| Compound | Space group | Case | Method | Result |
|---|---|---|---|---|
| Ag6SbAsS6 | R3 | - | DFT (r2SCAN) | energy above the convex hull 7 meV per atom; E_coh 3.07 eV per atom; density ρ 5.51 g/cm³; formation energy with SOC -0.184 eV per atom |
| P-3m1 PtS2 (0001) on a P42/mnm TiO2 (110) substrate, lattice match 2 | - | - | r2SCAN+rVV10 | work of separation per unit area 0.301 J/m²; closest atomic contact across the interface 2.94 angstrom; interfacial dipole 0.0996 eV |
| C14H14CoO7 | C2/c | - | r2SCAN+rVV10 shifted to the HSE06 gap | n∞ 1.73; ε∞ 2.99; 589 nm refractive index 1.76; Δn (long-wavelength limit) 0.386; optical birefringence at 589 nm 0.430; Vd 30 |
| Be2TeSe(1 0 0) | P-4m2 | BeSe termination above BeTe, from the bulk band edges | DFT (r2SCAN) | CBM depth below vacuum 3.2 eV |
| Al2CuSi2O7F2 | Pnma | - | hybrid DFT (HSE06) | calculated energy gap 4.7 eV |
| In4Ag2Zr3 | C2/m | - | DFT (r2SCAN) | mean interband ε″ (800–2500 nm) 28 |
| NaCsTe | P4/nmm | holes | r2SCAN with spin–orbit coupling | S at carrier concentration 1e+18 cm⁻³ and T = 600 K 602 μV/K; S at carrier concentration 1e+19 cm⁻³ and T = 600 K 405 μV/K; S at carrier concentration 1e+20 cm⁻³ and T = 600 K 218 μV/K; S at carrier concentration 1e+21 cm⁻³ and T = 600 K 107 μV/K |
| Ga4AgPtY2 | Amm2 | - | DFT (r2SCAN) | electronic density of states at the Fermi level N(EF) 0.26 per eV per atom |
| ZnMoTi3 | I4mm | - | DFT (r2SCAN) | enthalpy of formation -0.1 eV per atom |
| Ni2H | P-3m1 | - | DFT (r2SCAN) | R(450 nm) 60 %; R(550 nm) 64 %; R(633 nm) 66 %; R(650 nm) 66 % |
| Zr3Ta6C8 | P-31m | no spin | DFT (r2SCAN) | average volume per atom 12 Å^3/atom |
| PtScLiGe | F-43m | - | DFT (r2SCAN) | cell length a 6.258 angstrom |
| TlHgCsCl6 | P312 | - | HSEsol | calculated minimum direct band gap 3.338 eV |
| Zn3Hf5 | P4/mmm | - | hybrid DFT (HSE06) | calculated energy gap 0.0 eV |
| Li6TeO6 | R-3 | n-type conduction | r2SCAN with spin–orbit coupling | S at carrier concentration 1e+18 cm⁻³ and T = 600 K -518 μV/K; S at carrier concentration 1e+19 cm⁻³ and T = 600 K -322 μV/K; S at carrier concentration 1e+20 cm⁻³ and T = 600 K -143 μV/K |
| GaAl2BAs4 | Pmm2 | - | MS1 | electron effective mass m* 0.21 m_0 |